BaSrCaFeO5 (Imm2) | HSE06 (remark: doubtful: the cell isn't fully relaxed) | conventional cell volume (Z = 2) 251.2 Å³ | volume per atom 13.96 Å³
Ta₁₁W (Cmmm) | PBEsol | conventional cell volume (24 atoms) 419.9 Å³
Cd₂Zn₃S₃Se₂ (R3m) | PBE | conventional cell volume (hexagonal axes) 714.9 Å³ | number of formula units Z 3
KCo₂F₆ (Pmn2₁) | r²SCAN+U | conventional cell volume 247.1 Å³ | number of atoms in the cell 18
CsCl-type PdAl | PBEsol | conventional cell volume 28.18 Å³ | number of atoms in the cell 2
Rb₅AgTe₃ (P6̄2m) | MACE-MPA-0 (machine-learned potential) | conventional cell volume 451.2 Å³ | number of atoms in the cell 9 | volume per atom 50.14 Å³
InGa₂As₃ (P3m1) | PBEsol | conventional cell volume (Z = 1) 147.1 Å³
CdZnSe2 (P-4m2) | r²SCAN+D3(BJ)-ATM | conventional cell volume 101.3 Å³ | number of formula units Z 1